{"compound": "NaMgAs", "space_group": "No. 129", "method": "PET-OMat-S (machine-learned potential)", "unit cell volume (Z = 2) [Å³]": 140.5, "volume per atom [Å³]": 23.42}
{"compound": "Ag2CdGeS4", "space_group": "I-4", "method": "vdW-DF2", "cell volume V [Å³]": 421.0, "number of formula units Z": 2, "volume per atom [Å³]": 26.31}
{"compound": "ReBe2", "space_group": "P63/mmc", "method": "DFT (PBE)", "unit cell volume [Å³]": 118.2, "number of atoms in the cell": 12}
{"compound": "Na5H5B6O14", "space_group": "No. 2", "method": "DFT (r2SCAN)", "conventional cell volume (Z = 1) [Å³]": 294.3}
{"compound": "BiSbSe3", "space_group": "No. 9", "method": "PET-OMat-S+D3(BJ) (machine-learned potential)", "cell volume V (20 atoms) [Å³]": 537.0, "volume per atom [Å³]": 26.85}
{"compound": "SiSnO4", "space_group": "No. 65", "method": "DFT (PBE)", "cell volume V [Å³]": 123.9, "number of formula units Z": 2, "volume per atom [Å³]": 10.33}
{"compound": "Zr2Pt2GaSb", "space_group": "I-42d", "method": "DFT (PBEsol)", "cell volume [Å³]": 486.6, "number of formula units Z": 4, "volume per atom [Å³]": 20.28}
{"compound": "LuNiC2", "space_group": "No. 38", "method": "RPBE", "unit cell volume [Å³]": 95.44, "number of formula units Z": 2}
{"compound": "WPtSi", "space_group": "F-43m", "method": "DFT (PBEsol)", "cell volume (Z = 4) [Å³]": 203.1, "volume per atom [Å³]": 16.93}
{"compound": "PbBi", "space_group": "No. 166", "method": "DFT (PBE)", "cell volume (hexagonal axes) [Å³]": 192.9, "number of formula units Z": 3, "volume per atom [Å³]": 32.16}
{"compound": "BaSrIn4P4", "space_group": "P-3m1", "method": "PET-OMat-S (machine-learned potential)", "volume of the unit cell [Å³]": 278.0, "number of formula units Z": 1}
{"compound": "LiGaSe2", "space_group": "P3m1", "method": "r²SCAN+rVV10", "cell volume V [Å³]": 91.56, "number of atoms in the cell": 4}
{"compound": "Sr2AuAl7", "space_group": "No. 115", "method": "OFR2", "unit cell volume [Å³]": 213.8, "number of formula units Z": 1}
{"compound": "TaNb4CN4", "space_group": "No. 38", "method": "PET-OMat-S (machine-learned potential)", "unit cell volume [Å³]": 224.0, "number of atoms in the cell": 20, "volume per atom [Å³]": 11.20}
{"compound": "KSnSb", "space_group": "No. 160", "method": "r²SCAN+rVV10", "conventional cell volume (hexagonal axes, 9 atoms) [Å³]": 325.6, "volume per atom [Å³]": 36.18}
{"compound": "PbGeS2", "space_group": "Pmc21", "method": "rev-vdW-DF2", "conventional cell volume (Z = 2) [Å³]": 186.6}
{"compound": "AgHgSI", "space_group": "No. 19", "method": "PET-OMat-S (machine-learned potential)", "unit-cell volume [Å³]": 506.1, "number of formula units Z": 4}
{"compound": "Ru3Ir2Co", "space_group": "No. 164", "method": "DFT (PBEsol)", "unit cell volume (Z = 1) [Å³]": 79.07}
{"compound": "Ba2Ta15O32", "space_group": "R-3", "method": "r²SCANh", "cell volume V (hexagonal axes) [Å³]": 1867, "number of atoms in the cell": 147}
{"compound": "WRe3O12", "space_group": "No. 25", "method": "DFT (LDA)", "unit cell volume [Å³]": 186.6, "number of atoms in the cell": 16, "volume per atom [Å³]": 11.66}
{"compound": "Sr2HfTiO6", "space_group": "No. 87", "method": "SevenNet-0 (machine-learned potential)", "volume of the unit cell [Å³]": 261.5, "number of atoms in the cell": 20, "volume per atom [Å³]": 13.07}
{"compound": "cinnabar (HgS)", "space_group": "P3221", "method": "PBE+D3(BJ)", "cell volume V (6 atoms) [Å³]": 142.9, "volume per atom [Å³]": 23.81}
{"compound": "Na2TaBiO6", "space_group": "No. 146", "method": "PET-MAD-S 1.6 (machine-learned potential)", "cell volume V (hexagonal axes) [Å³]": 370.9, "number of formula units Z": 3}
{"compound": "AlGaCl6", "space_group": "C2", "method": "DFT (LDA)", "unit cell volume [Å³]": 339.6, "number of atoms in the cell": 16}
{"compound": "Cu2InGaTe4", "space_group": "No. 82", "method": "DFT (PBEsol)", "cell volume [Å³]": 470.3, "number of formula units Z": 2, "volume per atom [Å³]": 29.39}
{"compound": "Zn9Se8", "space_group": "Fm-3m", "method": "SevenNet-l3i5 (machine-learned potential)", "cell volume [Å³]": 1622, "number of atoms in the cell": 68}
{"compound": "MnTiO3-I", "method": "rev-vdW-DF2", "cell volume (hexagonal axes, 30 atoms) [Å³]": 320.7}
{"compound": "MnZnO2", "space_group": "No. 156", "method": "DFT (PBEsol)", "cell volume V [Å³]": 49.94, "number of formula units Z": 1, "volume per atom [Å³]": 12.48}
{"compound": "TiTa2B4", "space_group": "No. 71", "method": "hybrid DFT (HSE06)", "cell volume (14 atoms) [Å³]": 140.2, "volume per atom [Å³]": 10.02}
{"compound": "Pt4NiHg", "space_group": "P4/mmm", "method": "SevenNet-0 (machine-learned potential)", "volume of the unit cell (Z = 1) [Å³]": 94.69}
{"compound": "LiI", "space_group": "Fm-3m", "method": "r²SCAN+rVV10", "cell volume V (Z = 4) [Å³]": 212.2}
{"compound": "BaCu2InSe2S2", "space_group": "No. 42", "method": "DFT (PBEsol)", "cell volume [Å³]": 735.4, "number of formula units Z": 4, "volume per atom [Å³]": 22.98}